DFT results

We ran phonons alone in PBEsol, at 300 K on CrB-type YGe (Cmcm) and found that its 300 K mean free path of conduction electrons is 8.0 nm. When ZrSiC2 (P63mc) (-2.25% uniaxial strain along [0001], other dimensions held) is calculated with MACE-MPA-0 (machine-learned potential), the energy difference ΔE with respect to the unstrained lattice is 5.718 meV atom⁻¹ and the uniaxial normal stress (compression negative) is -6.331 GPa.